Computed values

tetragonal Ge1 Mg2 Pt4 (P4/mmm) / r2SCAN meta-GGA / conventional cell volume (Z = 1) 112.1 Å³ / volume per atom 16.01 Å³